HSE06 predicts that hexagonal Ba-Mg-In-Ga compound Ba3Mg3In2Ga (P-62m) has a unit-cell volume (Z = 1) of 296.4 Å³ and a volume per atom of 32.94 Å³.
PBEsol gives trigonal barium iron platinum oxide BaFePtO6 (P-31c) a volume of the unit cell (18 atoms) of 253.1 Å³.
r2SCAN gives Nb2WRe5N12 (Amm2) a cell volume V of 442.0 Å³ and a number of atoms in the cell of 40.
rev-vdW-DF2 gives monoclinic tritin tetraoxide (Sn3O4) (P21/c) a unit-cell volume of 235.1 Å³ and a number of formula units Z of 2.